First-principles data

According to MACE-MPA-0 (machine-learned potential), Nb2Ta2Co6AgIr (space group R3m) (1 + 1 superlattice) has a bulk modulus B0 of 222 GPa.
At the r2SCAN level, a (110)-oriented Ba2TbWO6 surface (space group No. 225) shows a work function of 3.36 eV.
According to r²SCAN+rVV10, for the best-conducting or the mean polarisation, ScNi (space group No. 221) (remark: above a zero of ε1 at 2.05 eV that is too damped to count) has a lowest plasmon resonance energy (max-conductivity or avg. polarization) of 13.45 eV.
According to rSCAN, Ba2BiTaO6 (space group No. 25) (remark: doubtful) has a mh* (harmonic average over directions) of 1.090 mₑ.